compound & symmetry & method & remark & result \\
\hline
wurtzite-derived Zn$_2$SbN$_3$ & - & r2SCAN+rVV10 & - & unit cell volume (24 atoms) 306.7 Å³ \\
HgSe & P6$_3$/mmc, #194 & LDA & doubtful: it relaxed to a cell whose proportions differ from the given one's by over 8% & unit cell volume (4 atoms) 107.4 Å³; volume per atom 26.85 Å³ \\
Cs2PtCl5 & P4/mmm & r²SCAN & - & conventional cell volume (8 atoms) 268.9 Å³ \\
Ba$_2$Ir$_3$Pt & C2/m, #12 & PET-OMat-S (machine-learned potential) & - & cell volume 508.3 Å³; number of formula units Z 4 \\
CsPbIBr$_2$ & Pmn2$_1$, #31 & HSE06 & - & cell volume 853.4 Å³; number of formula units Z 4; volume per atom 42.67 Å³ \\
Ga$_4$Se$_3$S & P6$_3$mc, #186 & r2SCAN+rVV10 & - & conventional cell volume 380.8 Å³; number of atoms in the cell 16 \\
famatinite-type Cu$_3$SbSe$_4$ & - & LAK & - & conventional cell volume 384.8 Å³; number of atoms in the cell 16 \\
LaGe2TaO8 & I-4m2 & SevenNet-l3i5 (machine-learned potential) & - & volume of the unit cell (Z = 2) 311.3 Å³ \\
Cs$_4$Zn$_2$PbSn & Pmmn, #59 & HSE06 & - & unit cell volume (Z = 2) 731.8 Å³; volume per atom 45.74 Å³ \\
LaY$_4$N$_5$ & R$\bar{3}$m, #166 & LDA & - & unit cell volume (hexagonal axes) 440.8 Å³; number of atoms in the cell 30 \\
K$_4$SnGeSe$_2$Te$_2$ & Pm, #6 & r2SCAN+rVV10+SOC & - & unit cell volume 367.0 Å³; number of atoms in the cell 10 \\
LiSrN & P4$_2$/mmc, #131 & rev-vdW-DF2 & - & unit cell volume (Z = 2) 107.6 Å³; volume per atom 17.93 Å³ \\
InGeTe$_2$ & R$\bar{3}$m, #166 & r²SCAN & - & unit cell volume (hexagonal axes) 340.1 Å³; number of formula units Z 3 \\
Ru & R$\bar{3}$m, #166 & PET-OMat-S (machine-learned potential) & - & unit cell volume (hexagonal axes, 9 atoms) 124.2 Å³ \\
La3YRu6Os2 & R-3m & r²SCAN & - & conventional cell volume (hexagonal axes) 1349 Å³; number of atoms in the cell 72 \\
CuZnGe$_2$O$_6$ & C2/c, #15 & r²SCAN & - & unit cell volume 445.2 Å³; number of atoms in the cell 40 \\
Hf$_3$Pt$_4$Sb$_4$ & I$\bar{4}$2m, #121 & r²SCAN & - & unit cell volume (22 atoms) 504.5 Å³ \\
CeFeAl$_3$Si & P2$_1$/m, #11 & r²SCAN & - & conventional cell volume (Z = 2) 207.5 Å³ \\
HfTi3O8 & C2/m & r²SCAN & - & unit cell volume 262.2 Å³; number of atoms in the cell 24 \\
Rb2LiCuCl4 & Fddd & PBE & - & cell volume V (64 atoms) 1812 Å³ \\
Cu$_3$CdSbS$_5$ & P6$_3$/mmc, #194 & r2SCAN+rVV10 & - & cell volume 399.8 Å³; number of formula units Z 2 \\
HfAl2 & Fd-3m & r²SCAN & - & conventional cell volume 411.6 Å³; number of atoms in the cell 24 \\
In2Ga5P7 & R3m & GFN1-xTB (tight binding) & - & conventional cell volume (hexagonal axes, Z = 3) 977.4 Å³ \\
BaAuO$_2$ & C2/m, #12 & r²SCAN & - & volume of the conventional unit cell (16 atoms) 288.8 Å³ \\